{"compound": "amorphous indium-silver-germanium-tellurium (12 at.% In, 5 at.% Ag, 17 at.% Ge and 66 at.% Te)", "method": "r²SCAN+rVV10", "remark": "a learned potential made the glass; this method failed its lab check; its conductivities tend to be low", "diffuson thermal conductivity (Allen-Feldman) at room temperature [W/m·K]": 0.140, "thermal diffusivity coefficient at room temperature [mm²/s]": 0.115}